First-principles data

At the DFT (r2SCAN) level, BiTaO4 (Pnna) shows a STH level depth of 1.54 eV and a stabilisation energy of the self-trapped hole relative to the delocalised hole of 0.423 eV.